r2SCAN+rVV10 with HSE06 band edges predicts that an iodine-on-tellurium substitution (I$_\text{Te}$) in SiAsTe$_3$ (space group #148) (defect formation energy minimized over growth conditions) (remark: further charges may be stable) has a formation energy for E$_F$ in the middle of the band gap of 1.32 eV.
r2SCAN+rVV10 shifted to the HSE06 gap predicts that LiTlHfCl$_6$ (space group #163) has a lowest photon energy with direct absorption coefficient α$_{dir}$ ≥ 1 μm⁻¹ of 4.65 eV, a computed absorption onset energy minus bandgap of 0.32 eV, a lowest photon energy with direct absorption coefficient α$_{dir}$ ≥ 10 μm⁻¹ of 4.76 eV, an α$_{direct}$ at λ = 589 nm of 0.00 per μm and a limiting efficiency of a 0.5-micrometre-thick solar cell based on the direct absorption spectrum of 0.0 %.
DFT (r2SCAN) gives AuSn$_3$As$_2$ (space group #71) an imaginary part of the interband dielectric function at 3 eV of 11 and an imaginary part of the interband dielectric function at 5 eV of 3.3.
r2SCAN+U gives double perovskite Ca2MnWO6(10-1) (terminated by O over O, O and Ca) an atom-projected moment m of the Mn atoms closest to the surface of 3.92 μB.
DFT (r2SCAN) predicts that Li$_3$Tl(NO$_3$)$_4$ (space group #155) has a Bader volume averaged over Li sites of 3.4 Å3, a Bader volume averaged over Tl sites of 24.1 Å3, a Bader volume averaged over N sites of 5.6 Å3 and a Bader volume averaged over O sites of 14.4 Å3.
DFT (r2SCAN) gives ZrRhPdCu (space group #216) an E$_{form}$ of -0.6 eV/atom.
DFT (r2SCAN) predicts that the (001) surface of CaAuSi (space group Imm2) (ending in Ca over 2 Au and, on the other side, ending in Ca over 2 Si) has a surface energy γ̄ (mean of top and bottom surfaces) of 1.15 J/m² and a mean direction-averaged surface stress (tensile positive) of 1.2 N/m.
DFT (r2SCAN) gives La$_2$MoO$_6$ (space group #142) an rms vibrational amplitude of lanthanum along a single axis at T = 298 K of 0.070 Å, an rms vibrational amplitude of molybdenum along a single axis at T = 298 K of 0.088 Å and an rms vibrational amplitude of oxygen along a single axis at T = 298 K of 0.101 Å.
DFT (r2SCAN) gives La$_2$ScMg$_5$ (space group #139) a La 5d projected DOS at the Fermi level (states/eV per La atom) of 1.37, a La 4f projected DOS at the Fermi level (states/eV per La atom) of 0.13 and a Sc 3d projected DOS at the Fermi level (states/eV per Sc atom) of 1.69.
DFT (r2SCAN) gives K2LiSbO4 (space group I-4) a CBM effective mass of 0.55 m0.
DFT (r2SCAN) gives MnGeN2 (space group R-3m) (remark: not the ground state) an a-axis length of 2.911 Å, a lattice constant c of 17.52 Å, a mass density of 6.027 g cm⁻³ and a mean nearest-neighbour distance of 1.915 Å. Measurements on MnGeN2 (MgGeN2 type, orthorhombic, Pna21) find a density of 5.388 g/cm³ (calculated from unit cell).
DFT (r2SCAN) predicts that Y4ThN5 (space group I4/m) has a modulus of rigidity (G) of 114 GPa and a modulus of elasticity of 280 GPa.
r2SCAN+rVV10 predicts that La$_4$SiSb$_2$ (space group #122) has a bulk modulus of 51 GPa.
r2SCAN+rVV10 shifted to the HSE06 gap gives ScH$_2$I$_3$ (space group #194) an ordinary index n$_o$ at 589 nm (E ⊥ c) of 2.10 and a n$_c$(589 nm) of 2.34.
DFT (r2SCAN) predicts that Ba3Mg7Pt4 (space group C2/m) has an occupation n_5p per Ba atom of 6.0, an occupied Ba 5p band centre relative to E$_F$ of -13.69 eV, an occupation n_5d per Pt atom of 9.5 and an occupied Pt 5d band centre relative to E$_F$ of -3.07 eV.
r2SCAN with spin–orbit coupling predicts that CHO (space group P-1) has a valence-band spin splitting Δ$_v$ of 0.00 meV, a spin-splitting parameter α of the valence band of 0.00 eV Å, a spin splitting Δ$_{CB}$ of 0.00 meV and a spin-splitting coefficient α for conduction electrons of 0.00 eV Å.